amorphous Ge29Se71; r²SCAN+rVV10 (remark: a learned potential made the glass; its conductivities tend to be high); Cahill-Pohl minimum thermal conductivity at 300 K: 0.24 W/(m K); Cahill-Pohl minimum thermal conductivity at high temperature: 0.24 W/(m K); longitudinal speed of sound: 2.07 km/s; transverse speed of sound: 1.14 km/s
amorphous Si0.286B0.414N0.3:H (30 at.% H, 1.978 g/cc); r²SCAN+rVV10 (remark: a learned potential made the glass); Cahill-Pohl minimum thermal conductivity at 300 K: 1.5 W/(m K); Cahill-Pohl minimum thermal conductivity at high temperature: 2.0 W/(m K); longitudinal speed of sound: 7.79 km/s; transverse speed of sound: 4.43 km/s
amorphous SiC4.882 (2.318 g/cc); r²SCAN+rVV10 (remark: a learned potential made the glass); Cahill-Pohl minimum thermal conductivity at 300 K: 1.6 W/(m K); Cahill-Pohl minimum thermal conductivity at high temperature: 2.7 W/(m K); longitudinal speed of sound: 10.7 km/s; transverse speed of sound: 6.23 km/s
amorphous Ta-Zr-O (cation ratio Ta:Zr = 72:28); r²SCAN+rVV10 (remark: a learned potential made the glass); Cahill-Pohl minimum thermal conductivity at 300 K: 0.81 W/(m K); Cahill-Pohl minimum thermal conductivity at high temperature: 0.88 W/(m K); longitudinal speed of sound: 4.25 km/s; transverse speed of sound: 2.34 km/s
amorphous Ta-Hf-Zr-O (cation ratio Ta:Hf:Zr = 71:17:12); r²SCAN+rVV10 (remark: a learned potential made the glass); Cahill-Pohl minimum thermal conductivity at 300 K: 0.80 W/(m K); Cahill-Pohl minimum thermal conductivity at high temperature: 0.86 W/(m K); longitudinal speed of sound: 4.21 km/s; transverse speed of sound: 2.26 km/s
amorphous (Ti0.78Hf0.22)O2; r²SCAN+rVV10 (remark: a learned potential made the glass); Cahill-Pohl minimum thermal conductivity at 300 K: 1.1 W/(m K); Cahill-Pohl minimum thermal conductivity at high temperature: 1.3 W/(m K); longitudinal speed of sound: 5.88 km/s; transverse speed of sound: 3.05 km/s
amorphous Si69Ti13B11Al7 oxide; r²SCAN+rVV10 (remark: a learned potential made the glass); Cahill-Pohl minimum thermal conductivity at 300 K: 1.0 W/(m K); Cahill-Pohl minimum thermal conductivity at high temperature: 1.1 W/(m K); longitudinal speed of sound: 5.44 km/s; transverse speed of sound: 3.23 km/s
amorphous Si90C10 at 2.368 g/cm³; r²SCAN+rVV10 (remark: a learned potential made the glass); Cahill-Pohl minimum thermal conductivity at 300 K: 1.1 W/(m K); Cahill-Pohl minimum thermal conductivity at high temperature: 1.4 W/(m K); longitudinal speed of sound: 8.12 km/s; transverse speed of sound: 4.77 km/s
amorphous Hf-Ba-Al-O (cation ratio Hf:Ba:Al = 52:32:16); r²SCAN+rVV10 (remark: a learned potential made the glass); Cahill-Pohl minimum thermal conductivity at 300 K: 0.72 W/(m K); Cahill-Pohl minimum thermal conductivity at high temperature: 0.78 W/(m K); longitudinal speed of sound: 4.19 km/s; transverse speed of sound: 2.23 km/s
amorphous gallium-selenium (7 at.% Ga and 93 at.% Se); r²SCAN+rVV10 (remark: a learned potential made the glass; its conductivities tend to be high); Cahill-Pohl minimum thermal conductivity at 300 K: 0.24 W/(m K); Cahill-Pohl minimum thermal conductivity at high temperature: 0.24 W/(m K); longitudinal speed of sound: 2.05 km/s; transverse speed of sound: 1.10 km/s
amorphous germanium-arsenic-antimony-selenium (9 at.% Ge, 24 at.% As, 21 at.% Sb and 46 at.% Se); r²SCAN+rVV10 (remark: a learned potential made the glass; its conductivities tend to be high); Cahill-Pohl minimum thermal conductivity at 300 K: 0.28 W/(m K); Cahill-Pohl minimum thermal conductivity at high temperature: 0.29 W/(m K); longitudinal speed of sound: 2.35 km/s; transverse speed of sound: 1.27 km/s
amorphous germanium-arsenic-selenium (32 at.% Ge, 7 at.% As and 61 at.% Se); r²SCAN+rVV10 (remark: a learned potential made the glass; its conductivities tend to be high); Cahill-Pohl minimum thermal conductivity at 300 K: 0.28 W/(m K); Cahill-Pohl minimum thermal conductivity at high temperature: 0.28 W/(m K); longitudinal speed of sound: 2.33 km/s; transverse speed of sound: 1.27 km/s
amorphous Si22.7Ca8.7Al8.3O47.6N12.7; r²SCAN+rVV10 (remark: a learned potential made the glass); Cahill-Pohl minimum thermal conductivity at 300 K: 1.2 W/(m K); Cahill-Pohl minimum thermal conductivity at high temperature: 1.4 W/(m K); longitudinal speed of sound: 6.58 km/s; transverse speed of sound: 3.69 km/s
amorphous Al44.3O34N21.7; r²SCAN+rVV10 (remark: a learned potential made the glass); Cahill-Pohl minimum thermal conductivity at 300 K: 1.5 W/(m K); Cahill-Pohl minimum thermal conductivity at high temperature: 2.1 W/(m K); longitudinal speed of sound: 8.78 km/s; transverse speed of sound: 4.88 km/s
amorphous antimony-tellurium-selenium-sulfur (24 at.% Sb, 26 at.% Te, 22 at.% Se and 28 at.% S); r²SCAN+rVV10 (remark: a learned potential made the glass; its conductivities tend to be high); Cahill-Pohl minimum thermal conductivity at 300 K: 0.27 W/(m K); Cahill-Pohl minimum thermal conductivity at high temperature: 0.27 W/(m K); longitudinal speed of sound: 2.33 km/s; transverse speed of sound: 1.24 km/s
amorphous ZTO (Sn:Zn = 73:27); r²SCAN+rVV10 (remark: a learned potential made the glass); Cahill-Pohl minimum thermal conductivity at 300 K: 0.99 W/(m K); Cahill-Pohl minimum thermal conductivity at high temperature: 1.1 W/(m K); longitudinal speed of sound: 5.35 km/s; transverse speed of sound: 2.76 km/s